First-principles data

| Compound | Method | Result |
|---|---|---|
| Ag (110) on an AgAlSe2 (101) substrate | r2SCAN+rVV10 | shortest nearest-neighbor distance across the interface 2.61 Å; dipole-induced potential shift at the interface -0.846 eV |
| BaSe (100) on a Si (111) substrate | r2SCAN+rVV10 | shortest nearest-neighbor distance across the interface 2.45 Å |
| ScSi (111) on an Ag2ZnSnS4 (103) substrate | r2SCAN+rVV10 | shortest nearest-neighbor distance across the interface 2.19 Å; dipole-induced potential shift at the interface -1.57 eV |
| Cu3Sn (001) on a SrGeTeO6 (11-20) substrate | r2SCAN+rVV10 | shortest nearest-neighbor distance across the interface 2.04 Å; dipole-induced potential shift at the interface -0.64 eV |
| NbAs (001) on a Ni3S2 (10-11) substrate | r2SCAN+rVV10 | shortest nearest-neighbor distance across the interface 2.31 Å |
| Ti9Se2 (010) on a GdNbO4 (110) substrate | r2SCAN+rVV10 | shortest nearest-neighbor distance across the interface 1.96 Å; dipole-induced potential shift at the interface 1.95 eV |
| ZrN (100) on an IrF3 (01-12) substrate | r2SCAN+rVV10 | shortest nearest-neighbor distance across the interface 2.20 Å; dipole-induced potential shift at the interface -5.22 eV |
| P3121 GeO2(01-11) on I-42d CuAlTe2(110), fit 2 | r2SCAN+rVV10 | shortest nearest-neighbor distance across the interface 1.70 Å |